| Compound | Symmetry | Method | Result |
|---|---|---|---|
| I$_4$NbSe$_{48}$Ta$_{11}$ | P2, no. 3 | DFT-PBEsol | unit cell volume 1677 Å³; number of formula units Z 1; volume per atom 26.21 Å³ |
| scandium oxide ScO$_2$ | C2/m, no. 12 | PET-OMat-S+D3(BJ) (machine-learned potential) | unit cell volume (12 atoms) 127.3 Å³; volume per atom 10.61 Å³ |
| Sn3O4 | P21/c | r2SCAN+U+rVV10 | unit cell volume (14 atoms) 226.0 Å³ |
| CsRbLi2Hg2Se4 | Cmm2 | DFT-r2SCAN | unit cell volume (20 atoms) 599.1 Å³; volume per atom 29.95 Å³ |
| Ga2AlSb3 | P63mc | PET-MAD-S 1.6 (machine-learned potential) | unit cell volume 349.5 Å³; number of formula units Z 2 |
| lithium barium phosphide Li$_2$BaP$_2$ | I4/mmm, no. 139 | DFT-r2SCAN | unit cell volume 199.1 Å³; number of formula units Z 2; volume per atom 19.91 Å³ |
| AsBaPSn$_2$ | P4mm, no. 99 | DFT-PBEsol | unit cell volume (Z = 1) 165.6 Å³ |
| BeF$_7$H$_3$Mg | P3, no. 143 | r2SCAN+rVV10 | unit cell volume 121.1 Å³; number of formula units Z 1; volume per atom 10.09 Å³ |